formula & space group & functional & highest infrared-active longitudinal optical mode frequency [cm-1] \\
\hline
CsV$_{3}$[BP$_{2}$O$_{8}$(OH)$_{2}$]$_{2}$·2H$_{2}$O & C2/m & r2SCAN+U and HSE06 & 3515 \\
Nb1 Ni1 O4 & I4$_{1}$md & r2SCAN+U and HSE06 & 793 \\
La1 Te3 Y1 & Cmcm & r2SCAN and r2SCAN+rVV10 & 210 \\
BaP4Te2 & Pnma & r2SCAN and r2SCAN+rVV10 & 486 \\